With r2SCAN+rVV10, we obtain for PbSnS₂ [Amm2] a unit cell volume of 198.0 Å³, a number of atoms in the cell of 8 and a volume per atom of 24.74 Å³.
Calculations on fluorite-type SiO2 [Fm-3m] with vdW-DF2 yield a unit cell volume (12 atoms) of 100.9 Å³.